Computed values

* Na₂Sb₄O₇ (C2/c): DFT (r2SCAN) conduction-band effective mass 1.20 m₀
* K(HNO₃)₂(NO₃) (P1): r²SCAN+D3 theoretical density 2.13 g/cc, ΔE vs. competing phases 7 meV atom⁻¹
* NaNiPu₂S₄ (Cmcm): DFT (r2SCAN) resistivity × MFP, worst axis 168 ×10⁻¹⁶ Ω m², transport spin polarization 100 %
* PdPt₅Ag₂ (Immm), uniaxial strain ε = -1.6% along [001]: DFT (PBEsol) mean atomic volume 15.2 Å^3/atom
* Ti₂AlC on a Si (001) substrate: DFT (r2SCAN) specific interface energy γ_i 0.14 J m-2
* Zn₂SiO₄ (I4̄2m): DFT (r2SCAN) shear modulus of elasticity 36.6 GPa, modulus of elasticity in tension 99.2 GPa, negative ratio of transverse to axial strain 0.35, theoretical density 4.31 g/cc, K 113 GPa, universal anisotropy factor A_U 1.3 [measured: Zn2SiO4 (willemite, R-3): density = 4 g/cm³]
* Sb₂TeSe₂ (Pnma): r²SCAN+rVV10 shifted to the HSE06 gap calculated absorption edge offset above E_g 0.19 eV, absorption threshold for vertical transitions at α = 10 μm⁻¹ 0.74 eV, 589 nm absorption coefficient due to k-conserving transitions 48 per μm, ideal solar cell efficiency for a 0.5 μm thick absorber with direct absorption only 7.6 %
* ilmenite-type LiNbO3 (R-3), Cl on O's site: r²SCAN with HSE06 band edges ZPL energy for hole capture by the 0 charge state 3.99 eV, Franck–Condon relaxation energy on hole trapping by the 0 charge state 1.17 eV, average phonon energy for hole capture in charge state 0 63 meV, HR factor S, lower limit (h⁺ capture, charge state 0) 18.7, classical energy barrier for hole capture by multiphonon emission at charge 0 1.69 eV, emission peak energy for radiative hole capture in charge state 0 2.82 eV
* Sc2RhZn (Fm-3m), neutral Rh vacancy, 32-atom cell: hybrid DFT (HSE06) average DOS within approximately ±0.4 eV of the Fermi level 0.484 states/eV per atom
* CaCuPtSi₂ (I4̄m2): hybrid DFT (HSE06) average DOS within approximately ±0.2 eV of the Fermi level 0.349 states/eV per atom, G_Hill 53.52 GPa, modulus of elasticity (Hill average) 138.9 GPa, single-crystal elastic constant C11 191.1 GPa, single-crystal elastic constant C12 52.02 GPa, single-crystal elastic constant C13 86.91 GPa
* Mg₂CdSe₃ (010) (Cc), thickness t = 12.7 Å: hybrid DFT (HSE06) mean nearest-neighbour distance 2.553 Å, z_max − z_min of the slab's atomic positions 10.89 Å, shortest interatomic distance 2.499 Å
* V₄W₃Mo₄ (I4/mmm): DFT (r2SCAN) shear modulus of elasticity 97.8 GPa, modulus of elasticity in tension 260 GPa, negative ratio of transverse to axial strain 0.33, theoretical density 11.6 g/cc, K 256 GPa, universal anisotropy factor A_U 0.58
* Cu2ScInO4 (P-3m1): DFT (r2SCAN) distance between the nearest copper and oxygen atoms 1.82 Å, distance between the nearest scandium and oxygen atoms 2.13 Å, distance between the nearest indium and oxygen atoms 2.17 Å
* Sc₄NiSi₈ (Pmm2): DFT (r2SCAN) per-atom electron population of the occupied Sc(3d) states 2.1, occupied Sc 3d band center relative to the Fermi level -2.18 eV, per-atom electron population of the occupied Ni(3d) states 8.9, occupied Ni 3d band center relative to the Fermi level -3.07 eV, per-atom electron population of the occupied Si(3p) states 2.9, occupied Si 3p band center relative to the Fermi level -3.55 eV
* BiBO₃ (P2₁/c), vacancy on the boron sublattice (V(B)): r²SCAN with HSE06 band edges ε(2+/+) − E_v 0.71 eV, E_c − ε(2+/+) 3.72 eV, ε(+/-) − E_v 1.26 eV, E_c − ε(+/-) 3.17 eV, ε(-/3-) − E_v 1.42 eV, E_c − ε(-/3-) 3.01 eV
* TiVO₄ (Cmmm): r²SCAN+U (remark: has imaginary modes) most negative vibrational frequency of the lattice -188 cm⁻¹, maximum phonon wavenumber 820 cm⁻¹
* Al₂CS (R3̄m): diffusion Monte Carlo on cohesion (with LDA's fixed nodes) diffusion Monte Carlo cohesive energy 5.15 eV atom⁻¹
* LiCuZrSeS₂ (Cmcm): r²SCAN shifted to the HSE06 gap refractive index n_a at 589 nm 3.45, n_b(589 nm) 2.88, index of refraction along c at a wavelength of 589 nm 4.17
* LaSeF (R-3m): DFT (PBEsol) E_form -2.90 eV atom⁻¹
* Ga4Al2As3P3 (P3m1): PET-OMAD-S (machine-learned potential) mean atomic volume 21.5 Å^3/atom
* Hf₂ZrN₂ (R3̄m): hybrid DFT (HSE06) calculated E_g 0.00 eV
* Gd(SO₃)F (P2₁/m): DFT (r2SCAN) mean combined spin moment of each Gd atom and the polarization it induces 7 Bohr magnetons
* CsBa₂Al₂F₁₁ (I4/mmm): DFT (r2SCAN) in-plane (ab) hole effective mass 4.9 m₀, m*_h,∥c 3.9 m₀
* C₁₆H₁₀BrNO₄ (P1̄): r²SCAN+rVV10 distance between the nearest carbon and hydrogen atoms 1.08 Å, smallest carbon–carbon separation d_min 1.21 Å, distance between the nearest carbon and oxygen atoms 1.22 Å, distance between the nearest oxygen and nitrogen atoms 1.23 Å, distance between the nearest carbon and bromine atoms 1.88 Å
* ScAm(BO₃)₂ (R3̄): DFT (r2SCAN) magnetization 0.61 T
* VO (201) (C2/m): DFT (r2SCAN) γ_surf 1.66 J m-2
* TbDy₂Pd (031) (Pnma): DFT (r2SCAN) γ_surf 1.10 J m-2
* Na₂PaSe₃ (C2/m): r²SCAN+rVV10 energy above the hull (EAH) 0.0 meV atom⁻¹, atomization energy per atom 4.45 eV atom⁻¹, theoretical density 5.43 g/cc, ΔE_f with SOC -1.579 eV atom⁻¹
* AlPoBr (P2₁/c), 300 K: r²SCAN+rVV10 frequency at which the normalised accumulated lattice thermal conductivity for 100 nm crystallites reaches 50% 30 cm⁻¹, frequency at which the normalised accumulated lattice thermal conductivity for 100 nm crystallites reaches 90% 258 cm⁻¹
* C₁₁H₁₃CuNO₆ (P2₁): r²SCAN+rVV10 distance between the nearest hydrogen and oxygen atoms 0.97 Å, distance between the nearest nitrogen and hydrogen atoms 1.03 Å, distance between the nearest hydrogen and carbon atoms 1.08 Å, distance between the nearest carbon and oxygen atoms 1.23 Å, smallest carbon–carbon separation d_min 1.39 Å, distance between the nearest copper and oxygen atoms 1.93 Å
* MnPd₉Ga₂ (P4/mmm): DFT (r2SCAN) mean net atomic charge of Mn from Bader analysis 0.97 e, mean net atomic charge of Pd from Bader analysis -0.26 e, mean net atomic charge of Ga from Bader analysis 0.69 e
* Mg₅Pt₂ (Ibam): DFT (r2SCAN) shear modulus of elasticity 29.0 GPa, modulus of elasticity in tension 77.7 GPa, negative ratio of transverse to axial strain 0.34, theoretical density 6.69 g/cc, K 80.4 GPa, universal anisotropy factor A_U 0.63